Calculated properties

Compound; Space group; System; Functional; Remark; Result; lab value
triclinic K2Np3O8(SeO3)2; P-1, No. 2; -; r2SCAN; -; "energy above hull 0.0 meV/atom; cohesive energy 5.19 eV/atom; density 5.45 g/cm³; formation energy with spin-orbit coupling -2.365 eV/atom"; -
monoclinic sodium thallium cobalt chloride (NaTlCoCl4); P2_1/m, No. 11; -; r²SCAN+U+rVV10; -; "energy above hull 47 meV/atom; density 3.92 g/cm³; formation energy with spin-orbit coupling -1.321 eV/atom"; -
rhombohedral Al8As3Sb5; R3m, No. 160; at 4 gigapascals; PET-MAD-S 1.6 (machine-learned potential); -; volume 25.3 Å³/atom; -
tetragonal LiSi2B; P4_2/nmc, No. 137; p-type carriers; HSE06 with spin–orbit coupling; -; "highest power factor over relaxation time (300 K) 15 ×10¹⁰ W/(m K² s); highest power factor over relaxation time (600 K) 38 ×10¹⁰ W/(m K² s); highest power factor over relaxation time (900 K) 61 ×10¹⁰ W/(m K² s)"; -
trigonal calcium palladium silicide (Ca2Pd12Si7); P-3, No. 147; -; r2SCAN; -; "interband ε2 (0.5 eV) 68; interband ε2 (0.75 eV) 58; interband ε2 (1 eV) 47; interband ε2 (1.25 eV) 35; interband ε2 (1.5 eV) 23; interband ε2 (2 eV) 16"; -
monoclinic barium palladium sulfide (BaPd2S4); P2_1/m, No. 11; -; r2SCAN; -; "shear modulus 21.2 GPa; Young's modulus 56.1 GPa; Poisson ratio 0.32; density 5.05 g/cm³; hydrostatic bulk modulus 50.5 GPa; universal anisotropy index 0.69"; -
rhombohedral zinc tin antimonide (Zn3SnSb3); R-3, No. 148; -; r²SCAN+rVV10; -; "absorption of a small sphere in water (400 to 700 nm) 10 μm²/μm³; absorption of a small sphere in water (700 to 1350 nm) 4.8 μm²/μm³"; -
monoclinic hafnium zirconium platinum selenide (HfZrPtSe6); Cm, No. 8; -; TASK; -; calculated smallest direct gap 1.384 eV; -
monoclinic potassium yttrium telluride (K3Y4Te8); C2/m, No. 12; -; r²SCAN+rVV10; -; calculated band gap 0.25 eV; -
monoclinic barium copper indium fluoride (BaCuInF7); C2/c, No. 15; -; r2SCAN; -; "elastic constant (C11) 129 GPa; elastic constant (C12) 48.7 GPa; elastic constant (C13) 42.4 GPa; elastic constant (C22) 119 GPa; elastic constant (C23) 38.6 GPa; elastic constant (C33) 50.6 GPa"; -
rhombohedral Sc2SbP; R-3m, No. 166; -; r2SCAN; -; "plasma frequency 2.99 eV; rms Fermi velocity 6.48 ×10⁵ m/s; resistivity times mean free path 36.0 ×10⁻¹⁶ Ω m²; lowest plasma frequency 2.62 eV; highest plasma frequency 3.16 eV; resistivity times mean free path along best axis 33.0 ×10⁻¹⁶ Ω m²"; -
rhombohedral intermetallic MoCu4; R-3m, No. 166; -; MACE-MPA-0 (machine-learned potential); -; lowest optical phonon at the zone centre (negative if imaginary) 56.66 cm⁻¹; -
tetragonal intermetallic Au4InSn2Bi; I4/mmm, No. 139; -; r2SCAN; -; "elastic constant (C11) 146 GPa; elastic constant (C12) 45.1 GPa; elastic constant (C13) 43.2 GPa; elastic constant (C33) 157 GPa; elastic constant (C44) 0.6 GPa; elastic constant (C66) 1.2 GPa"; -
crystalline HfTaC2/a-HfO2 interface, with 7 interfacial O atoms per nm²; -; -; r2SCAN; "a learned potential made the glass; this method failed its lab check"; effective work function 3.684 eV; -
tetragonal LaTeCl; P4/nmm, No. 129; -; HSE06; -; "lattice thermal conductivity along a at 300 K by the Boltzmann equation in HSE06 3.60 W/(m K); lattice thermal conductivity along b at 300 K by the Boltzmann equation in HSE06 3.60 W/(m K); lattice thermal conductivity along c at 300 K by the Boltzmann equation in HSE06 2.78 W/(m K); free path beyond which half of the heat is carried at 300 K by the Boltzmann equation in HSE06 10.3 nm; mean lattice thermal conductivity with one isotope of each element at 300 K by the Boltzmann equation in HSE06 3.38 W/(m K); share of the heat-carrying phonons' scattering that is by four-phonon collisions at 300 K by the Boltzmann equation in HSE06 8.7 %"; -
monoclinic BAl4Sb5; Cm, No. 8; -; r2SCAN; -; electron effective mass 0.28 m_e; -
triclinic Mo4AsP7; P1, No. 1; -; PET-OMat-S (machine-learned potential); -; "transverse speed of sound in a polycrystal 4.099 km/s; elastic Debye temperature 547.9 K"; -
Zr2Cu2In; P42/mnm; -; r2SCAN; -; "mean phonon frequency (Zr) 153 cm-1; mean phonon frequency (Cu) 163 cm-1; mean phonon frequency (In) 116 cm-1"; -
tetragonal barium calcium scandium antimonide (Ba4Ca3ScSb4); I-42m, No. 121; -; vdW-DF3-opt1; -; volume 34.5 Å³/atom; -
YClBr2; C2/m; sheet, 1 layer; PET-OMat-S+D3(BJ) (machine-learned potential); -; cleavage energy 0.15 J/m2; -
cubic intermetallic Nb3W5; Im-3m, No. 229; -; HSE06; -; calculated band gap 0.00 eV; -
tetragonal Ca3CdON2; P4/mmm, No. 123; -; r2SCAN; -; formation energy -1.40 eV/atom; -
ZrAg in contact with 6H-SiC(000-1); -; -; r2SCAN; -; interface energy 1.63 J/m²; -
chalcopyrite MgGeAs2; -; antisite Ge on the Mg sublattice (Ge_Mg); r²SCAN with HSE06 band edges; -; emission width at 300 K (hole capture at charge +1) 0.27 eV; -
HgMg3S2Se2; Pmm2; -; HSE06; -; volume 25.2 Å³/atom; -
FeHf2F11; Ibam; -; r²SCAN+U; -; "energy above hull 102 meV/atom; density 5.52 g/cm³; formation energy with spin-orbit coupling -3.572 eV/atom"; -
tetragonal intermetallic Pd2Ag2Zn; I4/mmm, No. 139; -; PET-OMat-S (machine-learned potential); without LO-TO splitting; highest zone-center phonon 202 cm-1; -
orthorhombic barium calcium selenide (Ba3CaSe4); Cmmm, No. 65; -; PET-OMAD-S (machine-learned potential); -; "lowest optical phonon at the zone centre (negative if imaginary) 52.55 cm⁻¹; mean lattice thermal conductivity at 300 K 2.829 W/(m K); mean lattice thermal conductivity at 300 K with a single isotope of each element 2.852 W/(m K)"; -
scheelite-type CaMoO4; I41/a; (001) surface; r2SCAN; -; surface ionization energy 7.73 eV; -
orthorhombic CaC2O4; Pmna, No. 53; -; r2SCAN; -; formation energy -1.96 eV/atom; CaC2O4 (phase not stated): formation enthalpy -1360.6 kJ/mol (single crystal, 298 K)
tetragonal calcium silver selenide (CaAg2Se4); I4_1/a, No. 88; -; optPBE-vdW; -; volume 25.6 Å³/atom; -
tetragonal intermetallic Ni3PtAl4; P4/mmm, No. 123; -; r2SCAN; -; "plasma frequency 6.41 eV; rms Fermi velocity 7.10 ×10⁵ m/s; resistivity times mean free path 8.73 ×10⁻¹⁶ Ω m²; lowest plasma frequency 6.12 eV; highest plasma frequency 6.55 eV; resistivity times mean free path along best axis 8.14 ×10⁻¹⁶ Ω m²"; -